Within RPBE, Ni2TiAl in Fm-3m, #225 is found to have a volume of the unit cell of 210.4 Å³ and a number of atoms in the cell of 16.

HfTaNbCu in F-43m was studied in HSEsol+SOC, where its volume of the unit cell (16 atoms) equals 270.0 Å³.

Within PET-OMat-S (machine-learned potential), zinc-blende ZnSe in F-43m is found to have a volume of the unit cell (8 atoms) of 189.1 Å³ and a volume per atom of 23.64 Å³.

Within SG4, PdAuCuIn in P-1, #2 is found to have a volume of the unit cell of 62.65 Å³, a number of formula units Z of 1 and a volume per atom of 15.66 Å³.

Within PBE, Nd2Mn2SiS8 in Cmcm, #63 is found to have a volume of the unit cell (52 atoms) of 1087 Å³ and a volume per atom of 20.91 Å³.

NaCl was studied in PBEsol, where its volume of the unit cell (8 atoms) equals 175.8 Å³.

HfZr2TiN2 in Amm2 was studied in PET-OMAD-S (machine-learned potential), where its volume of the unit cell equals 175.4 Å³ and its number of atoms in the cell equals 12.

ordered Ge0.125Si0.875 in I-42m, #121 was studied in PBE, where its volume of the unit cell (16 atoms) equals 333.0 Å³ and its volume per atom equals 20.81 Å³.

Within r2SCAN, La3BiO6 in P3m1, #156 is found to have a volume of the unit cell of 162.1 Å³ and a number of formula units Z of 1.

Within r2SCAN, SrScPt2In in I-4m2, #119 is found to have a volume of the unit cell (10 atoms) of 228.6 Å³.

Within vdW-DF-cx, Nb3CuAu2Zn6 in Cmmm, #65 is found to have a volume of the unit cell (24 atoms) of 363.2 Å³ and a volume per atom of 15.13 Å³.

Within r2SCAN+U, CaCr2O2(PO4)2 in Fddd, #70 is found to have a volume of the unit cell (Z = 8) of 1286 Å³ and a volume per atom of 10.72 Å³.

Within PET-OMat-S (machine-learned potential), Fe3AlB in Pm-3m, #221 is found to have a volume of the unit cell of 55.06 Å³ and a number of atoms in the cell of 5.

Ag2SiS3 in P21/c, #14 was studied in r2SCAN+rVV10, where its volume of the unit cell equals 502.3 Å³ and its number of atoms in the cell equals 24.

α-HGaO2 in Pnma was studied in PBEsol, where its volume of the unit cell (16 atoms) equals 130.4 Å³ and its volume per atom equals 8.151 Å³.

Rb2HOCl in P21/m, #11 was studied in PBEsol, where its volume of the unit cell equals 235.3 Å³ and its number of atoms in the cell equals 10.

Ba2NiPdO5 in C2/m was studied in r2SCAN+U, where its volume of the unit cell (36 atoms) equals 569.5 Å³.

Co5B2As in I4/mcm, #140 was studied in r2SCAN, where its volume of the unit cell (32 atoms) equals 310.1 Å³.

Within rev-vdW-DF2, VSnTiSe6 in P3m1 is found to have a volume of the unit cell (Z = 1) of 203.7 Å³.

Within HSE06, Pd3CuZn2 in P4/mmm is found to have a volume of the unit cell of 83.37 Å³ and a number of formula units Z of 1.

ordered ZrPtSn0.25Ge0.25Si0.5 in Pm, #6 was studied in PBEsol, where its volume of the unit cell equals 233.3 Å³ and its number of atoms in the cell equals 12.

La4N2O3 in C2/m, #12 was studied in r2SCAN, where its volume of the unit cell (18 atoms) equals 347.2 Å³ and its volume per atom equals 19.29 Å³.

Th2SbTe in Fm-3m, #225 was studied in r2SCAN+rVV10, where its volume of the unit cell (16 atoms) equals 454.7 Å³.

Within PET-OMat-S (machine-learned potential), GeCu in P63/mmc, #194 is found to have a volume of the unit cell of 63.51 Å³ and a number of atoms in the cell of 4.

Within HISS, Zr2Ti2GeSi in P4mm, #99 is found to have a volume of the unit cell of 106.1 Å³ and a number of formula units Z of 1.

Within r2SCAN, Ce4ThO10 in I4/m, #87 is found to have a volume of the unit cell (30 atoms) of 409.8 Å³.

Fe2NiPt4Cu in P4mm was studied in r2SCAN, where its volume of the unit cell equals 108.9 Å³, its number of atoms in the cell equals 8 and its volume per atom equals 13.61 Å³.

Within PBEsol, Hf6CoNi3Si6 in Cm, #8 is found to have a volume of the unit cell (Z = 2) of 474.5 Å³.

YLuRu4Ge2Si2 in Amm2, #38 was studied in AM05, where its volume of the unit cell (20 atoms) equals 332.9 Å³.

Sn3S2Se2Te2 in P3m1, #156 was studied in vdW-DF, where its volume of the unit cell equals 280.0 Å³ and its number of formula units Z equals 1.

Within PBEsol, SiGa in Fm-3m, #225 is found to have a volume of the unit cell of 138.0 Å³ and a number of formula units Z of 4.

Within r2SCAN+D4, AlPBr4Cl4 in P-4m2 is found to have a volume of the unit cell of 299.6 Å³, a number of formula units Z of 1 and a volume per atom of 29.96 Å³.